DFT results

Calculations on Ni3Sb2 in Ibam (-1% biaxial strain in the (001) plane) with PBEsol+DMFT yield a γ of 6.775 mJ/(mol K²).